Calculated properties

Formula; Space group; System; Theory; Remark; Result
Cd2Sn2SbP3; C2; electrons; r²SCAN with spin–orbit coupling; The undoped crystal's own electrons and holes change the coefficient by 10 μV/K or more up to 10¹⁸ per cm³ at 900 K, and the second set's often at heavier doping and lower temperature too. Those values hang on the gap, and on giving electrons and holes the same relaxation time. r2SCAN usually makes a gap too narrow. HSE06 gives these bands a gap of 0.79 eV; "absolute Seebeck coefficient S(T = 300 K) at doping level N = 1e+18 cm⁻³ -144 uV/K; absolute Seebeck coefficient S(T = 300 K) at doping level N = 1e+19 cm⁻³ -48 uV/K"
tetragonal Fe2 Mg1 Pd9; P4/mmm, No. 123; Ru dopant on a Fe site (Ru_Fe), site fraction 1/8; DFT (r2SCAN); -; "N(E) within ~0.4 eV of EF 0.686 states/eV per atom; degree of spin polarisation around EF -29.40 %; largest single-site spin moment (m_max) 3.472 μ_B"